We ran DFT-r2SCAN on Th₂FeSb₂ (Pn3̄m) and found that its V/N is 27.5 Å^3/atom.

We ran DFT-PBEsol on Al_{Si} in Ge₂SiC (P4̄m2) (sublattice concentration 1/8) and found that its D(E) averaged from about 0.4 eV below to about 0.4 eV above E_F is 0.174 states/eV per atom.

We ran DFT (LDA) on cubic Li3Bi (Fm-3m) and found that its V/N is 17.5 Å^3/atom.

When CdHgSe2 (P-4m2) is calculated with DFT-PBEsol, the V/N is 28.6 Å^3/atom.

When a two-dimensional (2D) nanosheet of GaCBr (parallel-stacked bilayer, Br on top of C) is calculated with PBE+D3(BJ), the binding energy per unit area between the two layers is 0.288 J m-2.

We ran PET-OMat on HfTi₂N (Cmmm) and found that its thermal pressure coefficient at 300 K from a machine-learning potential is 3.00 MPa/K.

When Ba₂(CO₃)(TeO₃) (P1̄) is calculated with DFT-r2SCAN, the formation enthalpy is -2.26 eV/atom.

We ran SevenNet-0 (machine-learned potential) on NbMoSiC (P6̄m2) (remark: without LO-TO splitting) and found that its highest-frequency Γ mode without LO–TO splitting is 526 cm⁻¹.